tetragonal Mg4MnTe4Se [I-4, tetragonal] | r²SCAN+rVV10 | net magnetization: 0.00 μB/atom
orthorhombic NdB2C [Pmma, orthorhombic] | r2SCAN (remark: 4f moments left out) | net magnetization: 0.00 μB/atom
Hg2Cd3TeS4 [I-4m2] | r²SCAN+rVV10 | net magnetization: 0.00 μB/atom
hexagonal MnNiGe [P6_3/mmc, hexagonal], FM configuration | WC | net magnetization: 0.96 μB/atom
trigonal Ni2H [P-3m1, trigonal] | r2SCAN | net magnetization: 0.00 μB/atom
tetragonal Sc5Fe2Ag [I4/mcm, tetragonal] | r2SCAN | net magnetization: 0.17 μB/atom
triclinic Ce3(BO3)S3 [P-1, triclinic] | r2SCAN | net magnetization: 0.30 μB/atom
tetragonal FeNi4Zn3 [P4/mmm, tetragonal] | r2SCAN | net magnetization: 0.00 μB/atom
orthorhombic Sc3FeB7 [Cmcm, orthorhombic] | r2SCAN | net magnetization: 0.03 μB/atom
orthorhombic BaCeCuTeS2 [Cmcm, orthorhombic] | r²SCAN+rVV10 | net magnetization: 0.00 μB/atom
cubic BaSrCaFeO6 [F-43m, cubic] | PBEsol | net magnetization: 0.40 μB/atom
monoclinic Tl4PaSe4 [C2/m, monoclinic] | r²SCAN+rVV10 | net magnetization: 0.00 μB/atom
orthorhombic VNi2 [Cmcm, orthorhombic] | LDA | net magnetization: 0.13 μB/atom
tetragonal Rb4CrSe4 [P4_2/nmc, tetragonal] | r²SCAN+rVV10 | net magnetization: 0.22 μB/atom
rhombohedral Cr4Al [R-3m, rhombohedral] | r2SCAN | net magnetization: 0.00 μB/atom
tetragonal CeLu2In3 [P4/mmm, tetragonal] | PBEsol+U | net magnetization: 0.19 μB/atom
Cs2K3Li3BaMgNi2As4S4 [P-1] | r2SCAN | net magnetization: 0.00 μB/atom
monoclinic ordered Ga0.5Al1.5O3 [P2_1/m, monoclinic] | r2SCAN | net magnetization: 0.00 μB/atom
tetragonal ordered Mg0.25Cd0.5Zn0.25Te [I-4, tetragonal] | r2SCAN | net magnetization: 0.00 μB/atom
trigonal NaGd(SO4)2·H2O [P3_221, trigonal] | r2SCAN | net magnetization: 0.47 μB/atom
monoclinic CrS2 [C2/m, monoclinic], lattice parameters set to TiS2 values | r²SCAN+rVV10 | net magnetization: 0.70 μB/atom
tetragonal Zr2FePtBi2 [I-42d, tetragonal] | r2SCAN | net magnetization: 0.00 μB/atom
La11Cr4ThN20 [Cm] | r2SCAN | net magnetization: 0.00 μB/atom
rhombohedral LiRuF6 [R-3, rhombohedral] | LAK | net magnetization: 0.38 μB/atom